According to rigid-ion Morse (force field), orthorhombic MgZnO₂ [Pmn2₁, no. 31] has a volume of the conventional unit cell of 94.76 Å³, a number of formula units Z of 2 and a volume per atom of 11.84 Å³.

At the r2SCAN+rVV10 level, monoclinic copper(II) pyrophosphate (Cu₂P₂O₇) [C2/c, no. 15] shows a volume of the conventional unit cell (Z = 8) of 1008 Å³.

At the DFT-PBE level, tetragonal Ni₂SiP₂ [P4₂/nmc, no. 137] shows a volume of the conventional unit cell (Z = 2) of 148.0 Å³ and a volume per atom of 14.80 Å³.

At the r2SCAN+rVV10 level, monoclinic C₁₄H₁₂Cl₂N₂O₂Os [C2/c, no. 15] shows a volume of the conventional unit cell (Z = 4) of 1459 Å³.

According to DFT-r2SCAN, tetragonal TiTaZn₂ [P4/mmm, no. 123] has a volume of the conventional unit cell of 62.16 Å³ and a number of atoms in the cell of 4.

At the PET-OMAD-S (machine-learned potential) level, tetragonal AlInGa₂Sb₄ [P-42m, no. 111] shows a volume of the conventional unit cell of 240.9 Å³ and a number of formula units Z of 1.

At the DFT-r2SCAN level, tetragonal Cs₂YbBr₄ [I4/mmm, no. 139] shows a volume of the conventional unit cell of 569.3 Å³, a number of atoms in the cell of 14 and a volume per atom of 40.67 Å³.

According to rev-vdW-DF2, cubic MgZrPdGa [F-43m, no. 216] has a volume of the conventional unit cell of 281.2 Å³ and a number of atoms in the cell of 16.